First-principles data

Formula	Symmetry	Functional	Remark	Result
BeInAlTeSe3	P1	PBEsol	-	density 4.847 g/cc; mean distance to the closest neighbouring atom 2.349 Å; lattice parameter a 5.686 Å; unit-cell parameter b 5.713 Å; c-axis length 6.665 Å; average distance between Se and its 3 nearest neighbours 2.423 Å
Ca2PbSnTe4	P4/mmm	r2SCAN+rVV10	-	density 5.81 g/cc; E_hull (compound itself excluded from the hull) 10 meV/atom; cohesive energy 3.75 eV per atom
LaRh3In4	Im-3m	r²SCAN	-	density 9.407 g/cc; mean distance to the closest neighbouring atom 2.962 Å; lattice parameter a 6.841 Å; average distance between Rh and its 8 nearest neighbours 2.962 Å; average distance between La and its 8 nearest neighbours 2.962 Å
amorphous Al52Si48 oxide	-	r2SCAN+rVV10	a learned potential made the glass	density 2.641 g/cc; Young's modulus 93.564 GPa; mean cation coordination number 4.183; average nearest-neighbor bond length 1.717 Å; per-atom formation energy -3.045 eV per atom
AuReN2	P-6m2	r²SCAN	-	density 14.54 g/cc; E_hull (compound itself excluded from the hull) 4 meV/atom; cohesive energy 5.12 eV per atom; D(E_F) 0.14 per eV per atom
BaHgO2	R-3m	r²SCAN	-	density 6.44 g/cc; E_hull (compound itself excluded from the hull) -171 meV/atom; cohesive energy 3.82 eV per atom
IrCu3	Pnma	r²SCAN	-	density 12.89 g/cc; E_hull (compound itself excluded from the hull) 29 meV/atom; cohesive energy 4.66 eV per atom; D(E_F) 0.41 per eV per atom
Ga4N2PSb	Cm	r²SCAN	-	density 5.051 g/cc; mean distance to the closest neighbouring atom 2.063 Å; lattice parameter a 12.22 Å; unit-cell parameter b 3.439 Å; c-axis length 7.320 Å; conventional unit-cell parameter β 100.7 °
amorphous Al80Hf20 oxynitride with 50% N	-	r2SCAN+rVV10	a learned potential made the glass	density 4.863 g/cc; Young's modulus 184.398 GPa; mean cation coordination number 4.594; average nearest-neighbor bond length 1.928 Å; per-atom formation energy -2.300 eV per atom
MnFe	C2/m	r²SCAN	-	density 7.02 g/cc
CaIn2Sb	P4/mmm	r²SCAN	-	density 5.989 g/cc
La6Ni6P16S	Cm	r²SCAN	-	density 5.37 g/cc; E_hull (compound itself excluded from the hull) 52 meV/atom; cohesive energy 4.79 eV per atom; D(E_F) 0.13 per eV per atom
CaAs2	C2/m	r²SCAN	-	density 4.17 g/cc; cohesive energy 3.41 eV per atom; D(E_F) 0.138 per eV per atom
Ag9Li	P4/m	r²SCAN	-	density 9.537 g/cc; mean distance to the closest neighbouring atom 2.867 Å; lattice parameter a 6.458 Å; c-axis length 4.082 Å; avg. NN distance at the Li site (12 neighbors) 2.871 Å
a-Te-As (39 at.% As, balance Te)	-	r2SCAN+rVV10	a learned potential made the glass	density 5.43 g/cc
amorphous Co-Ti-Zr-Hf alloy (18 at.% Ti, 11 at.% Zr and 10 at.% Hf, balance Co)	-	r²SCAN	a learned potential made the glass	density 8.63 g/cc
NbRh3Al2	P4/mmm	r²SCAN	-	density 8.996 g/cc; mean distance to the closest neighbouring atom 2.597 Å; lattice parameter a 2.906 Å; c-axis length 9.959 Å; avg. NN distance at the Al site (8 neighbors) 2.563 Å
a-Se-Ge-S (33 at.% Ge and 30 at.% S, balance Se)	-	r2SCAN+rVV10	a learned potential made the glass	density 3.522 g/cc; Young's modulus 16.886 GPa; average coordination number 2.663; average nearest-neighbor bond length 2.314 Å; per-atom formation energy -0.227 eV per atom
In4Sb3	R-3m	rev-vdW-DF2	-	density 6.81 g/cc; D(E_F) 0.54 per eV per atom
amorphous In56W17Al15Si12 oxide	-	r2SCAN+rVV10	a learned potential made the glass	density 5.86 g/cc
MgNbIrZn	F-43m	r²SCAN	-	density 10.17 g/cc; E_hull (compound itself excluded from the hull) 67 meV/atom; cohesive energy 4.57 eV per atom
KU2Se6	Pnma	r2SCAN+rVV10	-	density 6.30 g/cc; E_hull (compound itself excluded from the hull) 53 meV/atom; cohesive energy 4.55 eV per atom
RuIrO3	Pm	r²SCAN	-	density 10.21 g/cc; cohesive energy 5.28 eV per atom; D(E_F) 0.455 per eV per atom
Ba3V2O7	I4/mmm	r2SCAN+U	-	density 6.17 g/cc; E_hull (compound itself excluded from the hull) 52 meV/atom